Calculated properties

Formula & Symmetry & Theory & Remark & Net magnetic moment [μB/formula unit] \\
\hline
Gd2ICl5 & Amm2 & r2SCAN & the magnetic order is undecided & 14.0 \\
hexagonal CsNbS$_{3}$ & P6$_{3}$mc & r2SCAN+rVV10 & - & 0.00 \\
Cu2CdPbO4 & P4mm & LDA+U & - & 0.01 \\
CaCdO2 & Pmma & HSE06 & - & 0.00 \\